crystal, symmetry, theory, remark, magnetic moment per formula unit [μB]
orthorhombic SnSi6, Cmmm, r2SCAN meta-GGA, -, 0.00
orthorhombic AuAsSe, Pnma, r2SCAN meta-GGA, -, 0.00
tetragonal LaTiO2Te, P4/mmm, LAK, another spin order may be lower, 0.58
orthorhombic CaCo5Si3, Cmcm, r2SCAN meta-GGA, -, 4.96
trigonal V4SSe7, P3m1, PBE+D3(BJ), another spin order may be lower, 3.22
orthorhombic MnGaB, Pnma, r2SCAN meta-GGA, -, 0.00
orthorhombic CsCuSe, Cmcm, GGA-PBE, -, 0.00
monoclinic Na2UTiTe4, P2/m, r2SCAN+rVV10, -, 4.0
orthorhombic CaMn2Ga2, Immm, r2SCAN meta-GGA, -, 0.00
monoclinic La4Fe4AlGa, C2, GGA-PBEsol, another spin order may be lower, 3.16
tetragonal SrCuMnAs2, I-4m2, GGA-PBEsol, -, 3.70
ScMoFe4, F-43m, AM05+SOC, -, 6.48
Cs2Cd2InAlTe6, C2/c, HSE06 hybrid DFT, -, 0.00
cubic CsVN2, Fd-3m, r2SCAN+rVV10, -, 0.00
cubic Li2MgPt, Fm-3m, GGA-PBE, -, 0.00
triclinic Mg12Sb6ON17, P1, r2SCANh, -, 0.00
rhombohedral AlSi2P, R3m, HSE06 hybrid DFT, -, 0.00
FeIr3, Pm-3m, optB88-vdW, not the ground state, 3.12
B2 CoFe, Pm-3m, r2SCAN+rVV10, -, 4.8
orthorhombic SrSi2O5, Cmce, HSE06 hybrid DFT, -, 0.00
BaBi3, Pm-3m, r2SCAN+rVV10, -, 0.00
monoclinic Pd8Zn2Sb, C2/m, r2SCAN meta-GGA, -, 0.00
hexagonal Ti5CoSb3, P63/mcm, r2SCAN meta-GGA, -, 0.00
tetragonal MnPt3Si, P4/nmm, GGA-PBE, -, 0.00